GaLaSe2 (Cm) by r2SCAN and r2SCAN+rVV10 (remark: signs depend on the cell's orientation) -> electro-optic tensor element r33 5.78 pm/V, electro-optic tensor element r23 -2.06 pm/V, electro-optic tensor element r13 -1.95 pm/V, electro-optic tensor element r21 -1.29 pm/V, electro-optic tensor element r11 -0.92 pm/V, electro-optic tensor element r31 -0.66 pm/V
BaGa2S6Si (P1) by DFT (r2SCAN) (remark: signs depend on the cell's orientation) -> electro-optic tensor element r12 -1.91 pm/V, electro-optic tensor element r61 -1.70 pm/V, electro-optic tensor element r22 -1.70 pm/V, electro-optic tensor element r51 0.95 pm/V, electro-optic tensor element r13 0.72 pm/V, electro-optic tensor element r31 0.70 pm/V